{"formula": "Na2Sr2Cd15", "sg": "R-3m", "xc": "r2SCAN", "modulus of elasticity in shear [GPa]": 23, "Young modulus [GPa]": 59}
{"formula": "Y2InSi", "sg": "P21/m", "xc": "r2SCAN", "zz component of the In electric-field-gradient tensor in its principal axis system [×10²¹ V/m²]": -11.7, "asymmetry parameter of the electric field gradient at In": 0.94, "magnitude of CQ(In) [MHz]": 219, "highest In NQR frequency [MHz]": 33.7, "zz component of the Si electric-field-gradient tensor in its principal axis system [×10²¹ V/m²]": -1.61, "asymmetry parameter of the electric field gradient at Si": 0.85}
{"formula": "MgMnB14", "sg": "Imma", "xc": "r2SCAN", "formation energy from the elements [eV per atom]": -0.12}
{"formula": "YbRhIn2", "sg": "Cmcm", "xc": "r2SCAN", "mean atoms-in-molecules (AIM) basin volume for Yb [Å^3]": 17.2, "mean atoms-in-molecules (AIM) basin volume for Rh [Å^3]": 23.1, "mean atoms-in-molecules (AIM) basin volume for In [Å^3]": 23.2}
{"formula": "CaFeNiSi2", "sg": "C2", "xc": "LDA", "N(E) within ~0.4 eV of EF [states/eV per atom]": 0.619}
{"formula": "NaAgAuTaO4", "sg": "P2/c", "xc": "HSE06", "cell volume per atom [Å^3/atom]": 14.6}
{"formula": "La3In2Al2", "sg": "C2/m", "xc": "r2SCAN", "total magnetic moment per atom [Bohr magnetons per atom]": 0.10}
{"formula": "AuO", "sg": "P2_1/c", "xc": "r2SCAN", "bulk modulus divided by modulus of rigidity": 3.20, "compressional wave velocity [km/s]": 3.26, "transverse wave speed cT [km/s]": 1.53, "mean sound velocity vm [km/s]": 1.73, "T_Debye [K]": 209, "minimal lattice thermal conductivity (k_min) [W m⁻¹ K⁻¹]": 0.59}
{"formula": "RbScGaF7", "sg": "Amm2", "case": "-1.2% uniaxial strain along [001]", "xc": "HSE06+BSE", "binding energy of the lowest zero-momentum exciton [eV]": 1.527, "spectral position of the lowest-energy bright exciton [eV]": 6.101, "real part of the complex refractive index at 589 nm with excitonic effects": 1.596}
{"formula": "ordered Ba0.25Sr0.75CoO3", "sg": "P1", "xc": "r²SCAN+U", "energy above the hull (EAH) [meV per atom]": 8, "calculated density [g/cm3]": 5.48}
{"formula": "RbAgBi2O4", "sg": "C2/m", "case": "atoms: as cut, against: InP", "xc": "G₀W₀@r²SCAN", "calculated G0W0 band gap [eV]": 3.20}
{"formula": "ordered CoGa0.5Al0.5", "sg": "P4/mmm", "xc": "r2SCAN", "modulus of elasticity in shear [GPa]": 108, "Young modulus [GPa]": 271, "Poisson's coefficient ν": 0.25, "calculated density [g/cm3]": 7.75, "inverse volume compressibility [GPa]": 183, "universal anisotropy": 0.79}